DFT results

formula & space group & method & result \\
\hline
NbZrSrBaO$_{6}$ & F$\bar{4}$3m & r2SCAN & Im ε$_{inter}$ at ħω = 0.5 eV 0.45; Im ε$_{inter}$ at ħω = 0.75 eV 0.12; Im ε$_{inter}$ at ħω = 1 eV 0.04; Im ε$_{inter}$ at ħω = 1.25 eV 0.02; Im ε$_{inter}$ at ħω = 1.5 eV 0.01; Im ε$_{inter}$ at ħω = 2 eV 0.00 \\
Al$_{6}$ZrSc$_{2}$ & P6/mmm & r2SCAN & Im ε$_{inter}$ at ħω = 0.5 eV 32; Im ε$_{inter}$ at ħω = 0.75 eV 33; Im ε$_{inter}$ at ħω = 1 eV 28; Im ε$_{inter}$ at ħω = 1.25 eV 25; Im ε$_{inter}$ at ħω = 1.5 eV 22; Im ε$_{inter}$ at ħω = 2 eV 17 \\
Au$_{3}$Sc$_{7}$N$_{2}$ & Cmmm & r2SCAN & Im ε$_{inter}$ at ħω = 0.5 eV 32; Im ε$_{inter}$ at ħω = 0.75 eV 23; Im ε$_{inter}$ at ħω = 1 eV 17; Im ε$_{inter}$ at ħω = 1.25 eV 22; Im ε$_{inter}$ at ħω = 1.5 eV 17; Im ε$_{inter}$ at ħω = 2 eV 13 \\
PbPu$_{3}$H & Pm$\bar{3}$m & r2SCAN & Im ε$_{inter}$ at ħω = 3 eV 13; Im ε$_{inter}$ at ħω = 5 eV 7.5 \\
In$_{2}$RhCaBa & P4/mmm & r2SCAN & Im ε$_{inter}$ at ħω = 0.5 eV 24; Im ε$_{inter}$ at ħω = 0.75 eV 18; Im ε$_{inter}$ at ħω = 1 eV 16; Im ε$_{inter}$ at ħω = 1.25 eV 13; Im ε$_{inter}$ at ħω = 1.5 eV 11; Im ε$_{inter}$ at ħω = 2 eV 16 \\
InMg$_{15}$ & P$\bar{6}$m2 & r2SCAN & Im ε$_{inter}$ at ħω = 0.5 eV 154; Im ε$_{inter}$ at ħω = 0.75 eV 111; Im ε$_{inter}$ at ħω = 1 eV 88; Im ε$_{inter}$ at ħω = 1.25 eV 49; Im ε$_{inter}$ at ħω = 1.5 eV 25; Im ε$_{inter}$ at ħω = 2 eV 9.4 \\
Au$_{7}$PdSr$_{2}$ & P$\bar{4}$m2 & r2SCAN & Im ε$_{inter}$ at ħω = 0.5 eV 38; Im ε$_{inter}$ at ħω = 0.75 eV 37; Im ε$_{inter}$ at ħω = 1 eV 38; Im ε$_{inter}$ at ħω = 1.25 eV 20; Im ε$_{inter}$ at ħω = 1.5 eV 16; Im ε$_{inter}$ at ħω = 2 eV 14 \\
Nb$_{3}$GeC & Cmcm & r2SCAN & Im ε$_{inter}$ at ħω = 0.5 eV 50; Im ε$_{inter}$ at ħω = 0.75 eV 42; Im ε$_{inter}$ at ħω = 1 eV 45; Im ε$_{inter}$ at ħω = 1.25 eV 38; Im ε$_{inter}$ at ħω = 1.5 eV 32; Im ε$_{inter}$ at ħω = 2 eV 23 \\
AuGeP$_{2}$ & I$\bar{4}$2d & r2SCAN & Im ε$_{inter}$ at ħω = 0.5 eV 41; Im ε$_{inter}$ at ħω = 0.75 eV 20; Im ε$_{inter}$ at ħω = 1 eV 13; Im ε$_{inter}$ at ħω = 1.25 eV 9.5; Im ε$_{inter}$ at ħω = 1.5 eV 7.7; Im ε$_{inter}$ at ħω = 2 eV 8.1 \\
InAu$_{3}$Sb$_{2}$ & I4/mmm & r2SCAN & Im ε$_{inter}$ at ħω = 3 eV 7.0; Im ε$_{inter}$ at ħω = 5 eV 3.7 \\
Mg$_{3}$Sb & Pm$\bar{3}$m & r2SCAN & Im ε$_{inter}$ at ħω = 3 eV 18; Im ε$_{inter}$ at ħω = 5 eV 3.4 \\
GaTaPd$_{2}$ & P4/mmm & r2SCAN & Im ε$_{inter}$ at ħω = 0.5 eV 58; Im ε$_{inter}$ at ħω = 0.75 eV 36; Im ε$_{inter}$ at ħω = 1 eV 24; Im ε$_{inter}$ at ħω = 1.25 eV 21; Im ε$_{inter}$ at ħω = 1.5 eV 16; Im ε$_{inter}$ at ħω = 2 eV 13 \\
RhNiLaGe$_{2}$ & I$\bar{4}$m2 & r2SCAN & Im ε$_{inter}$ at ħω = 0.5 eV 46; Im ε$_{inter}$ at ħω = 0.75 eV 30; Im ε$_{inter}$ at ħω = 1 eV 22; Im ε$_{inter}$ at ħω = 1.25 eV 16; Im ε$_{inter}$ at ħω = 1.5 eV 14; Im ε$_{inter}$ at ħω = 2 eV 14 \\
HfNi2Ir & P4/mmm & r2SCAN & Im ε$_{inter}$ at ħω = 3 eV 25; Im ε$_{inter}$ at ħω = 5 eV 10 \\
MgHf2Ir3 & P4/mmm & r2SCAN & Im ε$_{inter}$ at ħω = 3 eV 15; Im ε$_{inter}$ at ħω = 5 eV 13 \\
YPd4 & Imma & r2SCAN & Im ε$_{inter}$ at ħω = 0.5 eV 32; Im ε$_{inter}$ at ħω = 0.75 eV 32; Im ε$_{inter}$ at ħω = 1 eV 32; Im ε$_{inter}$ at ħω = 1.25 eV 24; Im ε$_{inter}$ at ħω = 1.5 eV 25; Im ε$_{inter}$ at ħω = 2 eV 21 \\